* NpY₂K₂Se₆ in C2/m: r2SCAN+rVV10 field gradient Vzz (K) -1.27 ×10²¹ V/m², field gradient's asymmetry (K) 0.06, quadrupole coupling size (K) 1.85 MHz, highest NQR line (K) 0.925 MHz, field gradient Vzz (Y) 1.36 ×10²¹ V/m², field gradient's asymmetry (Y) 0.26
* Al₂Au₈Mg in C2/m: r²SCAN elastic constant (C11) 152 GPa, elastic constant (C12) 120 GPa, elastic constant (C13) 98.7 GPa, elastic constant (C22) 169 GPa, elastic constant (C23) 123 GPa, elastic constant (C33) 169 GPa